Computed values

[DFT (r2SCAN)] P1 Rh1 Zr1 [P2₁/m]: PDOS(EF) of zirconium 4d orbitals per eV per atom of Zr = 0.45, PDOS(EF) of rhodium 4d orbitals per eV per atom of Rh = 0.26, PDOS(EF) of phosphorus 3p orbitals per eV per atom of P = 0.076
[DFT (r2SCAN)] ZrTi2Co3 [P4/mmm]: PDOS(EF) of zirconium 4d orbitals per eV per atom of Zr = 0.90, PDOS(EF) of titanium 3d orbitals per eV per atom of Ti = 0.60, PDOS(EF) of cobalt 3d orbitals per eV per atom of Co = 0.20
[DFT (r2SCAN)] Al6 Ge2 Ni1 [P6̄2m]: PDOS(EF) of nickel 3d orbitals per eV per atom of Ni = 0.35, PDOS(EF) of aluminum 3p orbitals per eV per atom of Al = 0.23, PDOS(EF) of germanium 4s orbitals per eV per atom of Ge = 0.10, PDOS(EF) of germanium 4p orbitals per eV per atom of Ge = 0.21
[r2SCAN+rVV10] Bi1 La3 Ni1 [Pnma]: PDOS(EF) of lanthanum 5d orbitals per eV per atom of La = 0.32, PDOS(EF) of lanthanum 4f orbitals per eV per atom of La = 0.034, PDOS(EF) of nickel 3d orbitals per eV per atom of Ni = 0.090, PDOS(EF) of bismuth 6s orbitals per eV per atom of Bi = 0.007, PDOS(EF) of bismuth 6p orbitals per eV per atom of Bi = 0.087
[DFT (r2SCAN)] Fe1 Si1 Ta1 [P6̄2m]: PDOS(EF) of tantalum 5d orbitals per eV per atom of Ta = 0.51, PDOS(EF) of iron 3d orbitals per eV per atom of Fe = 0.54, PDOS(EF) of silicon 3p orbitals per eV per atom of Si = 0.11
[r2SCAN+rVV10] Cr3 Se4 [P3̄m1]: PDOS(EF) of chromium 3d orbitals per eV per atom of Cr = 0.43, PDOS(EF) of selenium 4p orbitals per eV per atom of Se = 0.16
[DFT (r2SCAN)] H1 Pa1 Rh3 [Pm3̄m]: PDOS(EF) of protactinium 6d orbitals per eV per atom of Pa = 0.14, PDOS(EF) of protactinium 5f orbitals per eV per atom of Pa = 0.21, PDOS(EF) of rhodium 4d orbitals per eV per atom of Rh = 0.99, PDOS(EF) of hydrogen 1s orbitals per eV per atom of H = 0.007
[DFT (r2SCAN)] Ca1 Ge2 Ir4 [P4₂/mnm]: PDOS(EF) of calcium 3d orbitals per eV per atom of Ca = 0.096, PDOS(EF) of iridium 5d orbitals per eV per atom of Ir = 0.47, PDOS(EF) of germanium 4s orbitals per eV per atom of Ge = 0.024, PDOS(EF) of germanium 4p orbitals per eV per atom of Ge = 0.13
[DFT (r2SCAN)] AgCrIrO6 [P-31c]: PDOS(EF) of silver 4d orbitals per eV per atom of Ag = 0.52, PDOS(EF) of chromium 3d orbitals per eV per atom of Cr = 0.98, PDOS(EF) of iridium 5d orbitals per eV per atom of Ir = 0.63, PDOS(EF) of oxygen 2p orbitals per eV per atom of O = 0.31
[DFT (r2SCAN)] Ni6PtSb [Fm-3m]: PDOS(EF) of nickel 3d orbitals per eV per atom of Ni = 0.81, PDOS(EF) of platinum 5d orbitals per eV per atom of Pt = 0.62, PDOS(EF) of antimony 5s orbitals per eV per atom of Sb = 0.077, PDOS(EF) of antimony 5p orbitals per eV per atom of Sb = 0.22
[DFT (r2SCAN)] Au1 Be3 Ir2 [P4/mmm]: PDOS(EF) of iridium 5d orbitals per eV per atom of Ir = 0.25, PDOS(EF) of gold 5d orbitals per eV per atom of Au = 0.081
[DFT (r2SCAN)] In2 N2 Ti3 Zr1 [P3m1]: PDOS(EF) of zirconium 4d orbitals per eV per atom of Zr = 0.48, PDOS(EF) of titanium 3d orbitals per eV per atom of Ti = 0.87, PDOS(EF) of indium 5s orbitals per eV per atom of In = 0.012, PDOS(EF) of indium 5p orbitals per eV per atom of In = 0.13, PDOS(EF) of nitrogen 2p orbitals per eV per atom of N = 0.035
[DFT (r2SCAN)] Fe1 Pt6 Zn5 [Immm]: PDOS(EF) of iron 3d orbitals per eV per atom of Fe = 0.79, PDOS(EF) of platinum 5d orbitals per eV per atom of Pt = 0.19, PDOS(EF) of zinc 3d orbitals per eV per atom of Zn = 0.007
[DFT (r2SCAN)] Al2 Ni3 Zn2 [R3̄m]: PDOS(EF) of nickel 3d orbitals per eV per atom of Ni = 0.30, PDOS(EF) of zinc 3d orbitals per eV per atom of Zn = 0.011, PDOS(EF) of aluminum 3p orbitals per eV per atom of Al = 0.27
[DFT (r2SCAN)] GdThB8 [Cmmm]: PDOS(EF) of gadolinium 5d orbitals per eV per atom of Gd = 0.25, PDOS(EF) of gadolinium 4f orbitals per eV per atom of Gd = 0.065, PDOS(EF) of thorium 6d orbitals per eV per atom of Th = 0.23, PDOS(EF) of thorium 5f orbitals per eV per atom of Th = 0.30, PDOS(EF) of boron 2p orbitals per eV per atom of B = 0.085
[DFT (r2SCAN)] Cu3 Sb4 V2 [P6₃/mmc]: PDOS(EF) of vanadium 3d orbitals per eV per atom of V = 0.62, PDOS(EF) of copper 3d orbitals per eV per atom of Cu = 0.074, PDOS(EF) of antimony 5s orbitals per eV per atom of Sb = 0.007, PDOS(EF) of antimony 5p orbitals per eV per atom of Sb = 0.20